DFT results

- CrMoF6 (space group R-3): harmonic phonons (r2SCAN+U, with PBE+U's Born charges) r2SCAN+U vibrational entropy S_vib at 298 K 172.0 J/(mol K), minimum phonon frequency over cell-doubling q-points calculated with r2SCAN+U (negative values indicate imaginary modes) 84 cm⁻¹, ratio of upper to lower edge of the lowest phonon band gap (r2SCAN+U, 1 if no gap) 1.12, highest Γ-point phonon frequency without LO-TO splitting (r2SCAN+U) 629 cm⁻¹, largest imaginary phonon frequency (r2SCAN+U, reported as negative, 0 if none) 0 cm⁻¹, minimum Γ-point optical phonon frequency using r2SCAN with a Hubbard U correction (imaginary modes negative) 140 cm⁻¹
- antifluorite Li2Se (space group Fm-3m): GGA-PBEsol lowest optical phonon frequency at Γ (imaginary shown as negative) 288.0 cm⁻¹, mean linear expansion coefficient α at 300 K 23.33 ppm/K, macroscopic Grüneisen parameter at 300 K 1.207, isobaric heat capacity C_p at T = 300 K 66.75 J/(mol K), entropy S at T = 298.15 K 75.00 J/(mol K) [experiment: heat capacity = 71.47 J/(mol K) (298.15 K), standard entropy = 71.2 J/(mol K) (298 K)]
- chalcopyrite AgGaS2 (space group I-42d): a learned potential, harmonic, at constant volume, on a structure that the potential relaxed and DFT didn't harmonic phonon heat capacity at 298 K calculated with a machine-learned potential 90.0 J/(mol K) [experiment: heat capacity = 97.6 J/(mol K) (292 K)]
- ordered Cs0.25K0.75F (space group Pm-3m): PET-OMAD-S (machine-learned potential) mean linear expansion coefficient α at 300 K 34.18 ppm/K, macroscopic Grüneisen parameter at 300 K 1.574, isobaric heat capacity C_p at T = 300 K 50.32 J/(mol K), entropy S at T = 298.15 K 80.54 J/(mol K)
- 2H-PbI2 (space group P-3m1): PBEsol, harmonic, at constant volume vibrational heat capacity at 298 K from PBEsol harmonic phonon calculations 74.1 J/(mol K) [experiment: heat capacity = 77.36 J/(mol K) (298 K)]
- ZnTe (space group R3m): PET-OMAD-S (machine-learned potential) mean linear expansion coefficient α at 300 K 8.011 ppm/K, macroscopic Grüneisen parameter at 300 K 0.828, isobaric heat capacity C_p at T = 300 K 48.34 J/(mol K), entropy S at T = 298.15 K 81.84 J/(mol K) [experiment: ZnTe (F-43m): linear thermal expansion coefficient = 8.33 10⁻⁶/K (298 K); ZnTe (cubic, F-43m): heat capacity = 51 J/(mol K) (300 K); ZnTe (zincblende, F-43m): Grüneisen parameter = 0.07 (low-temperature limit, from thermal expansion), standard entropy = 77.8 J/(mol K) (298 K)]
- Ru2Ir (space group P-3m1): PET-OMAD-S (machine-learned potential) entropy S at T = 298.15 K 93.69 J/(mol K)
- Ti5CuSb3 (space group P63/mcm): PBEsol, quasi-harmonic to first order, at constant pressure, with the electrons' part, if any isobaric heat capacity C_p at 300 K (PBEsol) 216.9 J/(mol K)
- PuMnH8 (space group P4/nnc): PET-OMat, harmonic (on a structure that the potential relaxed and DFT didn't) upper-to-lower edge frequency ratio of the lowest phonon band gap (machine-learning potential, 1 if no gap) 1.47, zero-point energy from a machine-learned potential 166.2 meV/atom, S_vib (298 K, MLIP) 114 J/(mol K), harmonic phonon heat capacity at 298 K calculated with a machine-learned potential 106 J/(mol K)
- NaMgAs (space group P4/nmm): GGA-PBEsol entropy S at T = 298.15 K 102.48 J/(mol K)
- KBSe2 (space group C2/c), element: K: a learned potential, harmonic, on a structure that the potential relaxed and DFT didn't upper-to-lower edge frequency ratio of the lowest phonon band gap (machine-learning potential, 1 if no gap) 2.12, zero-point energy from a machine-learned potential 44.5 meV/atom, S_vib (298 K, MLIP) 133.6 J/(mol K), centroid of the K partial VDOS from a machine-learned force field (MLFF) 96 cm⁻¹
- rock-salt SrO (space group Fm-3m): GGA-PBEsol mean linear expansion coefficient α at 300 K 12.81 ppm/K, macroscopic Grüneisen parameter at 300 K 1.639, isobaric heat capacity C_p at T = 300 K 45.76 J/(mol K), entropy S at T = 298.15 K 54.84 J/(mol K) [experiment: linear thermal expansion coefficient = 13.7 10⁻⁶/K (NaCl type, 273 to 573 K), Grüneisen parameter = 1.743 (rock salt, 298 K, thermodynamic, from expansion, bulk modulus and heat capacity), heat capacity = 45.241 J/(mol K) (298 K), standard entropy = 54.4 J/(mol K) (298 K)]